RaPb3Br8 (space group Pm-3m, #221) by r2SCAN+rVV10 → energy separation between the two highest valence bands 0.00 eV
Ca2GeSi2 (space group C2/m, #12) by DFT-r2SCAN → B_0 52 GPa
Re6CoPd (space group P-6m2) by DFT-r2SCAN → maximum ρλ over the transport axes 13.8 ×10⁻¹⁶ Ω m², transport spin polarization 0.0 %
Cu2HfTe2Se (space group C2/m, #12) by r2SCAN shifted to the HSE06 gap → long-wavelength refractive index 3.32, ion-clamped dielectric constant 11.0, RI at 589 nm 3.82, long-wavelength birefringence 0.305, 589 nm birefringence 0.473, photon energy at which the direct absorption coefficient reaches 1 μm⁻¹ 1.10 eV